When 36H-SiC is calculated with Vashishta (force field), the unit cell volume is 742.5 Å³ and the number of atoms in the cell is 72.